First-principles data

| crystal | symmetry | system | functional | result |
|---|---|---|---|---|
| In₂BP₃ | I4̄m2 | - | SOGGA | lowest ω_opt(Γ) (< 0 if imaginary) 46.45 cm^-1 |
| CaPdUSe₃ | P2₁/m | - | DFT (r2SCAN) | partial DOS of Ca 3d states at EF per eV and Ca atom 0.043; partial DOS of Pd 4d states at EF per eV and Pd atom 0.25; partial DOS of U 6d states at EF per eV and U atom 0.088; partial DOS of U 5f states at EF per eV and U atom 0.79; partial DOS of Se 4p states at EF per eV and Se atom 0.083 |
| VMo₃Se₈ | P6̄m2 | - | r²SCAN+DMFT at 600 K with a fixed double counting | magnetic-ion share of the DMFT DOS at the gap edge where that share is smaller (0 if gapless or if a wide band sets the gap) 0.00 % |
| Sr₇Ta₄V₂O₂₁ | P1 | - | DFT (r2SCAN) | largest site-resolved magnetic moment 1.39 μB; min(E_non-FM) − EFM -25 meV per magnetic atom |
| Ag₃Zn₄Ga | P4/mmm | - | DFT (r2SCAN) | real permittivity ε′ at 633 nm -33; imaginary part of the dielectric function at 633 nm 18 |
| MgBe2Te3 | Cc | at 600 K | r²SCAN+rVV10 | lattice thermal conductivity κL in the a direction 7.0 W/mK; b-axis lattice thermal conductivity 6.5 W/mK; phonon thermal conductivity parallel to c 6.9 W/mK |
| Pmn2₁ WTe₂(001) on a P6₃mc AlN(0001)A substrate | - | - | r²SCAN+rVV10 | shortest interatomic distance across the interface 2.96 Å |
| PdF2-type magnesium fluoride(110) | - | top layer F, then Mg₂F₂, from the bulk band edges | hybrid DFT (HSE06) | surface ionization potential (IP) 10.24 eV |